Fm-3m Ag(111) on P-3c1 Mg4Ta2O9(0001) by r2SCAN+rVV10 -> shortest distance across 2.78 Å, interface dipole 1.23 eV
P213 PtAl(110) on F-43m YPtSb(110) by r2SCAN+rVV10 -> shortest distance across 2.66 Å, interface dipole 1.10 eV
Al(111)/TaP(001) junction by r2SCAN+rVV10 -> shortest distance across 2.65 Å, contact potential -0.550 eV
Ir$_{2}$P(100)/Ba$_{3}$In$_{2}$O$_{6}$(001) junction by r2SCAN+rVV10 -> shortest distance across 1.91 Å, interface dipole 2.26 eV
SrSn(111)/SrTiO$_{3}$(110) junction by r2SCAN+rVV10 -> shortest distance across 2.48 Å, interface dipole -0.46 eV
VH$_{2}$(110)/BAs(110) junction by r2SCAN+rVV10 -> shortest distance across 1.83 Å, interface dipole -1.22 eV
I4/mmm NbGa3(112) on Pmc21 AlInN2(010) [wurtzite (10-10)] by r2SCAN+rVV10 -> shortest distance across 2.01 Å, interface dipole 0.563 eV
I4/mmm TaNi2(110) on Fm-3m RaF2(111) by r2SCAN+rVV10 -> shortest distance across 2.11 Å, interface dipole 2.52 eV
SrGa$_{4}$(112)/orthorhombic perovskite BaTiO$_{3}$(100) junction by r2SCAN+rVV10 -> shortest distance across 1.98 Å, interface dipole -0.36 eV
TiB$_{2}$(10-12)/InGaSb$_{2}$(112) [zincblende (110)] junction by r2SCAN+rVV10 -> shortest distance across 2.11 Å, interface dipole -0.979 eV
NiS(11-20)/BaSnO$_{3}$(100) junction by r2SCAN+rVV10 -> shortest distance across 2.06 Å, interface dipole 0.51 eV
Y$_{2}$BiO$_{2}$(001)/Cu$_{2}$ZnSnSe$_{4}$(100) junction by r2SCAN+rVV10 -> shortest distance across 2.87 Å, interface dipole -1.31 eV
Al(111)/KI(110) junction, coincidence cell 3 by r2SCAN+rVV10 -> shortest distance across 3.33 Å, interface dipole 0.752 eV
TaO$_{2}$(110)/BaPdS$_{2}$(010) junction by r2SCAN+rVV10 -> shortest distance across 2.42 Å, interface dipole 0.907 eV
I4/mmm In(101) on P63/mmc AgCoO2(0001) by r2SCAN+rVV10 -> shortest distance across 2.14 Å, interface dipole 0.02 eV
I4/mmm VNi3(001) on Pbca ZnSb(100) by r2SCAN+rVV10 -> shortest distance across 2.32 Å, interface dipole 0.12 eV